Task: estimate the r2SCAN+U result for Sn₃NiLi₂O₈ (#166).
Answer: modulus of the nickel nuclear quadrupole coupling e²Qq/h 1.76 MHz, highest Ni NQR frequency 0.882 MHz, Vzz at the Sn nucleus 10.8 ×10²¹ V/m² and EFG asymmetry parameter η at the Sn site 0.45

Q: What does r2SCAN+rVV10 give for CrSbTe₄ (#12)?
A: The modulus of the antimony nuclear quadrupole coupling e²Qq/h is 59.3 MHz and the highest Sb NQR frequency is 17.8 MHz.

Task: estimate the r2SCAN+rVV10 result for ZrNaKSe₃ (#15).
Answer: modulus of the sodium nuclear quadrupole coupling e²Qq/h 1.13 MHz, highest Na NQR frequency 0.577 MHz, Vzz at the Zr nucleus -4.21 ×10²¹ V/m², EFG asymmetry parameter η at the Zr site 0.89, modulus of the zirconium nuclear quadrupole coupling e²Qq/h 17.9 MHz and highest Zr NQR frequency 4.82 MHz

Task: estimate the r²SCAN result for Tc₂NaCs₃O₈ (#12).
Answer: modulus of the technetium nuclear quadrupole coupling e²Qq/h 34.1 MHz and highest Tc NQR frequency 5.67 MHz

Task: estimate the r2SCAN+rVV10 result for C₉H₉NO₅S (#2).
Answer: modulus of the sulfur nuclear quadrupole coupling e²Qq/h 13.0 MHz and highest S NQR frequency 6.52 MHz

Q: What does r²SCAN give for Mg3ZnIn (C2/m)?
A: The modulus of the indium nuclear quadrupole coupling e²Qq/h is 102 MHz and the highest In NQR frequency is 16.9 MHz.

Q: What does r²SCAN give for AlNi₃Ca₂As₄ (#115)?
A: The modulus of the aluminum nuclear quadrupole coupling e²Qq/h is 1.50 MHz and the highest Al NQR frequency is 0.449 MHz.

Task: estimate the r²SCAN result for Pd₆Sr₂Ge₃ (#189).
Answer: modulus of the germanium nuclear quadrupole coupling e²Qq/h 22.3 MHz and highest Ge NQR frequency 3.40 MHz

Q: What does r²SCAN give for ZnNi₂CoN (#123)?
A: The modulus of the nickel nuclear quadrupole coupling e²Qq/h is 17.4 MHz, the highest Ni NQR frequency is 9.72 MHz, the Vzz at the Zn nucleus is 0.60 ×10²¹ V/m², the EFG asymmetry parameter η at the Zn site is 0.00, the modulus of the zinc nuclear quadrupole coupling e²Qq/h is 1.78 MHz and the highest Zn NQR frequency is 0.535 MHz.

Task: estimate the r²SCAN result for Pt₁₀LaSr (#47).
Answer: modulus of the lanthanum nuclear quadrupole coupling e²Qq/h 70.0 MHz and highest La NQR frequency 15.0 MHz

Task: estimate the r²SCAN result for MnMo₄SiB₂ (#140).
Answer: modulus of the boron nuclear quadrupole coupling e²Qq/h 0.459 MHz and highest B NQR frequency 0.261 MHz

Task: estimate the r²SCAN result for Hf2Co5AlB2 (P4/mbm).
Answer: modulus of the aluminum nuclear quadrupole coupling e²Qq/h 3.17 MHz, highest Al NQR frequency 0.950 MHz, Vzz at the B nucleus -0.22 ×10²¹ V/m², EFG asymmetry parameter η at the B site 0.55, modulus of the boron nuclear quadrupole coupling e²Qq/h 0.219 MHz and highest B NQR frequency 0.115 MHz

Q: What does r²SCAN give for ZrSc₂ (#15)?
A: The modulus of the zirconium nuclear quadrupole coupling e²Qq/h is 16.4 MHz and the highest Zr NQR frequency is 4.71 MHz.

Task: estimate the r2SCAN+rVV10 result for CsLi2(NH2)3 (Cmcm).
Answer: modulus of the lithium nuclear quadrupole coupling e²Qq/h 0.206 MHz and highest Li NQR frequency 0.106 MHz

Q: What does r2SCAN+rVV10 give for Cs3OCl (Pnma)?
A: The modulus of the chlorine nuclear quadrupole coupling e²Qq/h is 1.71 MHz and the highest Cl NQR frequency is 0.949 MHz.

Q: What does r²SCAN give for Pt₂HfScLa₂ (#72)?
A: The modulus of the scandium nuclear quadrupole coupling e²Qq/h is 12.1 MHz and the highest Sc NQR frequency is 2.56 MHz.

Task: estimate the r²SCAN result for Zn₆PtMg₂ (#164).
Answer: modulus of the zinc nuclear quadrupole coupling e²Qq/h 12.1 MHz and highest Zn NQR frequency 3.26 MHz

Task: estimate the r²SCAN result for Bi₃Mn₂ (#167).
Answer: modulus of the bismuth nuclear quadrupole coupling e²Qq/h 517 MHz and highest Bi NQR frequency 84.3 MHz

Task: estimate the r²SCAN result for AlHfRu₂ (#123).
Answer: modulus of the hafnium nuclear quadrupole coupling e²Qq/h 210 MHz, highest Hf NQR frequency 45.0 MHz, Vzz at the Al nucleus 0.95 ×10²¹ V/m², EFG asymmetry parameter η at the Al site 0.00, modulus of the aluminum nuclear quadrupole coupling e²Qq/h 3.38 MHz and highest Al NQR frequency 1.01 MHz

Task: estimate the r²SCAN result for HfScGe (#129).
Answer: modulus of the hafnium nuclear quadrupole coupling e²Qq/h 204 MHz, highest Hf NQR frequency 43.8 MHz, Vzz at the Ge nucleus -2.12 ×10²¹ V/m², EFG asymmetry parameter η at the Ge site 0.00, modulus of the germanium nuclear quadrupole coupling e²Qq/h 10.0 MHz and highest Ge NQR frequency 1.67 MHz

Q: What does r2SCAN+U give for PdNiCsF₅ (#74)?
A: The modulus of the nickel nuclear quadrupole coupling e²Qq/h is 6.06 MHz and the highest Ni NQR frequency is 3.10 MHz.

Task: estimate the r²SCAN result for NbLi₄RbO₅ (#2).
Answer: modulus of the niobium nuclear quadrupole coupling e²Qq/h 108 MHz and highest Nb NQR frequency 17.9 MHz

Task: estimate the r2SCAN+rVV10 result for Cs2HfIBr5 (I4mm).
Answer: modulus of the hafnium nuclear quadrupole coupling e²Qq/h 366 MHz, highest Hf NQR frequency 78.3 MHz, Vzz at the I nucleus 21.8 ×10²¹ V/m², EFG asymmetry parameter η at the I site 0.00, modulus of the iodine nuclear quadrupole coupling e²Qq/h 363 MHz and highest I NQR frequency 109 MHz

Q: What does r2SCAN+rVV10 give for MnNiRb₂Se₄ (#70)?
A: The modulus of the nickel nuclear quadrupole coupling e²Qq/h is 7.08 MHz, the highest Ni NQR frequency is 3.60 MHz, the Vzz at the Mn nucleus is -1.07 ×10²¹ V/m², the EFG asymmetry parameter η at the Mn site is 0.02, the modulus of the manganese nuclear quadrupole coupling e²Qq/h is 8.57 MHz and the highest Mn NQR frequency is 2.57 MHz.